Computed values

When Si (Fd-3m) is measured, the thermal conductivity is 150 W/(m K) (bulk). When Si (diamond cubic, Fd-3m) is measured, the thermal conductivity is 150 W/(m K) (300 K). Calculations on hexagonal diamond Si (P63/mmc) with PET-OMat-S (machine-learned potential) yield a mean lattice thermal conductivity at 300 K of 107.7 W/(m K), a lattice thermal conductivity across the c axis at 300 K of 109.7 W/(m K), a lattice thermal conductivity along the c axis at 300 K of 103.8 W/(m K) and a mean lattice thermal conductivity at 300 K with a single isotope of each element of 113.7 W/(m K).
With PET-OMat-S (machine-learned potential), we obtain for antifluorite Li₂Se ((111) plane strained biaxially by -2%) a mean lattice thermal conductivity at 300 K of 10.51 W/(m K), a lattice thermal conductivity across the c axis at 300 K of 10.78 W/(m K), a lattice thermal conductivity along the c axis at 300 K of 9.971 W/(m K) and a mean lattice thermal conductivity at 300 K with a single isotope of each element of 11.37 W/(m K).